First-principles data

Crystal & Space group & Case & Functional & Remark & Electron band mass [m_e] \\
\hline
Sr(AsF₆)(BF₄) & No. 62 & - & r2SCAN & - & 1.30 \\
LiGaPo₂ & No. 122 & - & r2SCAN+rVV10 & - & 0.14 \\
apatite-type Ba₂La₃Si₃O₁₂F & - & - & r2SCAN & - & 37.00 \\
K₂Cu₂ThSe₄ & No. 12 & - & r2SCAN+rVV10 & - & 0.80 \\
Cs2MnGaH6 & P-3m1 & - & r2SCAN & - & 1.50 \\
ZrO₂ & No. 137 & - & vdW-DF & - & 0.84 \\
KAsHf₂O₆ & No. 38 & at p = 6 GPa & r2SCAN & - & 1.20 \\
LaNbO₄ & No. 13 & - & r2SCAN & - & 2.10 \\
CdHfN2 & P3m1 & - & r2SCAN & - & 0.23 \\
C₄H₄Li₂O₆ & No. 20 & - & r2SCAN+rVV10 & - & 2.80 \\
ordered In₀.₂₅Ga₀.₇₅N & No. 8 & - & r2SCAN & - & 0.15 \\
LiSrYS₃ & No. 12 & - & r2SCAN & - & 0.45 \\
2H-BaNiO₃ & - & - & r2SCAN+U & - & 2.10 \\
Rn & No. 194 & - & vdW-DF3-opt2 & - & 0.30 \\
PbZn₃Se₃Te & No. 25 & - & AM05+U & - & 0.29 \\
Rb₂Cd₂SnTe₄ & No. 12 & - & PBEsol & - & 0.26 \\
Mg₄Hg₄S₇Se & No. 156 & - & GLLB-SC & - & 0.16 \\
LiSc₂NbO₆ & No. 14 & - & PBEsol & - & 1.31 \\
Na₅Ho₄Si₄O₁₆F & No. 82 & - & r2SCAN & - & 0.51 \\
Ba₂LaBiO₆ & No. 225 & - & r2SCAN & - & 0.47 \\
Li₃SmHo₂S₆ & No. 12 & - & r2SCAN & - & 0.47 \\
ordered Mg₀.₅Zn₀.₅Se & No. 160 & - & HSE06 & - & 0.16 \\
Mg₂ZnN₂ & No. 139 & - & r2SCAN & - & 0.44 \\
La2Tc2O9 & P-1 & - & r2SCAN & - & 8.60 \\
C₁₄H₈S₄ & No. 9 & - & r2SCAN+rVV10 & - & 5.00 \\
SbVO₄ & No. 88 & - & PBEsol & - & 0.86 \\
RbMnMo₂O₈ & No. 12 & - & r2SCAN+U & - & 26.00 \\
C₁₂H₂₀Cl₂ORuS & No. 2 & - & r2SCAN+rVV10 & - & 6.10 \\
Bi₄Ti₃O₁₂ & No. 7 & - & r2SCAN & - & 1.50 \\
C₄H₈N₁₀O₈ & No. 2 & - & rVV10 & doubtful & 4.46 \\
ZnAl₄As₄Se & No. 160 & - & r2SCAN & - & 0.34 \\
Ba₃Bi₂ & No. 148 & - & mBEEF & doubtful: the gap is so narrow that the bands may be inverted & 0.15 \\